Simulation summary

Calculations on NaLiBeS2 [#46] with r2SCAN yield a calculated band gap of 4.60 eV. Calculations on BaLaCuCoO5 [P4mm] with r2SCAN+U yield an electrons per atom (filled shells, Ba 5p) of 5.9, a band centre from the valence band top (filled shells, Ba 5p) of -11.15 eV, an electrons per atom (filled shells, La 5d) of 1.2, a band centre from the valence band top (filled shells, La 5d) of -2.80 eV, an electrons per atom (filled shells, La 4f) of 0.2 and a band centre from the valence band top (filled shells, La 4f) of -1.57 eV. With r2SCAN, we obtain for the (010) surface of ZrCu [P21/m] (ending in ZrCu over ZrCu) a tensile surface stress averaged over directions of 1.4 N/m. Calculations on Fe5Zn2Al [#139] with r2SCAN yield an absorption of a small sphere in water (400 to 700 nm) of 19 μm²/μm³ and an absorption of a small sphere in water (700 to 1350 nm) of 4.4 μm²/μm³. With r2SCAN, we obtain for ThCr2Si2-type BaPd2As2 a volume of 21.3 Å³ per atom. With r2SCAN+rVV10, we obtain for Al0.78Hf0.16Ta0.06O1.64 glass (remark: a learned potential made the glass; this method failed its lab check; its conductivities tend to be low) a Allen-Feldman thermal conductivity (100 K) of 0.420 W/(m K), a Allen-Feldman thermal conductivity (150 K) of 0.671 W/(m K), a Allen-Feldman thermal conductivity (200 K) of 0.874 W/(m K), a Allen-Feldman thermal conductivity (250 K) of 1.03 W/(m K), a Allen-Feldman thermal conductivity (400 K) of 1.29 W/(m K) and a Allen-Feldman thermal conductivity (500 K) of 1.38 W/(m K). With r2SCAN, we obtain for PaO(AsO4) [#15] an energy of formation of -2.59 eV per atom. Calculations on CsCdAuS2 [Cmme] (at 300 K) with r2SCAN+rVV10 yield a lattice thermal conductivity (a) of 0.81 W/(m K), a lattice thermal conductivity (b) of 0.52 W/(m K) and a lattice thermal conductivity (c) of 1.0 W/(m K). Calculations on Ti2MoCo6Ni3 [#160] with r2SCAN yield a plasma frequency of 2.52 eV, a rms Fermi velocity of 2.30 ×10⁵ m/s, a resistivity times mean free path of 26.4 ×10⁻¹⁶ Ω m², a lowest plasma frequency of 1.85 eV, a highest plasma frequency of 2.79 eV and a resistivity times mean free path along best axis of 22.6 ×10⁻¹⁶ Ω m². With MACE-MPA-0 (machine-learned potential), we obtain for MgZnCdSnSe4 [#82] (remark: doubtful: the cell is unstable against strain in DFT) an elastic constant C11 of 44.72 GPa, an elastic constant C12 of 35.07 GPa, an elastic constant C13 of 35.86 GPa, an elastic constant C33 of 51.24 GPa and an elastic constant C44 of -14.56 GPa. Calculations on wurtzite BAs [P63mc] with r2SCAN yield an elastic constant (C11) of 345 GPa, an elastic constant (C12) of 53.4 GPa, an elastic constant (C13) of 21.3 GPa, an elastic constant (C33) of 388 GPa and an elastic constant (C44) of 116 GPa. Calculations on a substitutional silicon impurity at the aluminum site (Si_Al) in InAl3As4 [#215] with r2SCAN with HSE06 band edges (remark: further charges may be stable) yield a zero phonon line (hole capture at charge -1) of 1.96 eV, a relaxation energy (hole capture at charge -1) of 1.16 eV, a mean phonon energy (hole capture at charge -1) of 18 meV, a lower bound on the Huang Rhys factor (hole capture at charge -1) of 63.7, a classical barrier to nonradiative capture (hole capture at charge -1) of 0.14 eV and an emission peak if radiative (hole capture at charge -1) of 0.80 eV. Calculations on Pt2NiGa [#123] with r2SCAN yield an elastic constant (C11) of 328 GPa, an elastic constant (C12) of 174 GPa, an elastic constant (C13) of 178 GPa, an elastic constant (C33) of 294 GPa, an elastic constant (C44) of 101 GPa and an elastic constant (C66) of 135 GPa. With r2SCAN+rVV10, we obtain for a tetragonal yttrium disilicide (001)/NaInS2 (10-14) junction (remark: this method failed a lab check: work of separation) a work of separation of 0.60 J/m². With r2SCAN, we obtain for Au4Zn4Sn [#87] a unscreened plasma energy of free electrons of 7.20 eV, a least unscreened plasma energy over polarisations of 7.13 eV, a lowest plasmon of 11.17 eV, a plasmonic quality −ε1/ε2 at 633 nm of 1.4, a sunlight absorbed by an opaque piece of 18 % and a daylight through a 10 nm film of 18 %. With r2SCAN+rVV10, we obtain for NaMgScCl6 [#163] a nearest neighbours (Mg–Cl) of 2.49 Å, a nearest neighbours (Sc–Cl) of 2.49 Å and a nearest neighbours (Na–Cl) of 2.79 Å.